Q: What does r²SCAN+D4 give for ThO(TeO3) (P2_1/c)?
A: The unit cell volume is 367.2 Å³ and the number of atoms in the cell is 24.